DFT results

At the r2SCAN level, RhIrPt in Pmmn, orthorhombic shows a magnetic moment of 0.00 μB per formula unit.
At the PBE level, La2YbPd2 in Cmmm, orthorhombic shows a total spin moment of 0.00 μB per formula unit.
According to r2SCAN, LiCa2Ir3 in P63/mmc, hexagonal (remark: the magnetic order is undecided) has a magnetic moment of 1.33 μB per formula unit.
According to HSE06, MnS2 in Pa-3 (remark: other calculations of this phase find no net moment) has a magnetic moment of 1.00 μB/formula unit.
At the r2SCAN+rVV10 level, Co2SnBr6 in I4mm, tetragonal shows a magnetic moment of 0.00 μB/formula unit.
According to r2SCAN, Tc3C in P63/mmc, hexagonal has a total spin moment per formula unit of 0.00 μB.
According to r2SCAN+rVV10, Pb7MoS24 in Pm, monoclinic (remark: the magnetic order is undecided) has a net moment of 2.00 μB/formula unit.
At the r2SCAN level, Na3Li3Ge2 in P63/mcm, hexagonal shows a net moment of 0.00 μB/formula unit.
At the r2SCAN level, RbKPb2O3 in R32, rhombohedral shows a net magnetic moment of 0.00 μB per formula unit.
At the r2SCAN+rVV10 level, MoReO4F2 in P4/mmm, tetragonal (remark: the magnetic order is undecided) shows a net moment of 0.7 μB per formula unit.
According to r2SCAN, Sr4VNbO8 in Cmmm, orthorhombic has a total spin moment per formula unit of 0.00 μB.
According to r2SCAN, FeNi2Pt in P4/mmm, tetragonal has a magnetic moment of 5.3 μB/formula unit.
At the r2SCAN level, LiMg6NiO8 in P4/mmm, tetragonal shows a magnetic moment per formula unit of 0.00 μB.
According to r2SCAN, Dy3ScS6 in R-3, rhombohedral (remark: 4f moments left out) has a magnetic moment of 0.00 μB per formula unit.
According to PBE, Ta2Au in I4/mmm, tetragonal has a total spin moment of 0.00 μB per formula unit.
According to r2SCAN+U, Li2MnFeO4 in C2/c has a net moment of 0.00 μB per formula unit.